compound, space group, theory, wavelength at the reflectance minimum [nm], reflectivity at the bottom of the spectral dip [%]
orthorhombic Sc6Ru5Si, Cmmm, DFT (r2SCAN), 460, 41